| Crystal | Symmetry | Method | Birefringence | Refractive index |
|---|---|---|---|---|
| LaAsS₃ | P2₁/m, monoclinic | r2SCANh, of the electrons alone, at long wavelengths | 0.250 | 2.628 |
| Ga2Al4O9 | C2/m | r2SCANh, of the electrons alone, at long wavelengths | 0.027 | 1.767 |